Computed values

With r2SCAN+rVV10, we obtain for the Bi₂Se₃ (100) surface (Pnma) a surface semilocal electron affinity of 4.16 eV and a surface semilocal ionisation energy of 5.35 eV.
With r2SCAN+rVV10, we obtain for the In₄Sb₃As (110) surface (P4̄3m) a surface semilocal electron affinity of 4.59 eV and a surface semilocal ionisation energy of 4.74 eV.
With r2SCAN+rVV10, we obtain for the Li₄Zn₂InSbS₈ (001) surface (P222) (remark: about 0.8 eV less on a face of like energy) a surface semilocal electron affinity of 4.69 eV and a surface semilocal ionisation energy of 6.67 eV.